- Al1 Mg1 Si4 [P2/m]: PET-OMat-S (machine-learned potential) volume of the conventional unit cell (Z = 1) 111.8 Å³
- Rb1 Sb1 [P2_12_12_1]: HSE06 unit-cell volume (16 atoms) 701.3 Å³
- Ba1 Hf1 O8 Sb2 [P-3m1]: PBEsol volume of the conventional unit cell (Z = 1) 212.2 Å³
- Ge3C [P3m1]: GFN1-xTB (tight binding) unit cell volume (Z = 2) 147.6 Å³
- Ba6 Hf1 O10 Ti1 [I-42m]: SevenNet-0 (machine-learned potential) cell volume V 680.3 Å³, number of atoms in the cell 36
- Ca1 Cu1 Ga2 Zn1 [I-4m2]: r2SCAN unit-cell volume (Z = 2) 181.7 Å³, volume per atom 18.17 Å³
- La3Cu4Sn4 [I-43m]: r2SCAN conventional cell volume (22 atoms) 515.0 Å³
- Sn2MoTe5 [Cm]: r²SCAN+rVV10 unit cell volume (Z = 6) 1434 Å³
- Mg3 S2 Se1 [P-3m1]: r2SCAN unit cell volume (Z = 1) 111.3 Å³
- CsCl-type NiMn: PBEsol volume of the conventional unit cell 23.64 Å³, number of formula units Z 1
- Sc3BTl [Pm-3m]: PET-OMAD-S (machine-learned potential) volume of the unit cell 99.08 Å³, number of formula units Z 1, volume per atom 19.82 Å³
- La3 O6 Y1 [P3m1]: PET-MAD-S 1.6 (machine-learned potential) unit cell volume 156.2 Å³, number of formula units Z 1, volume per atom 15.62 Å³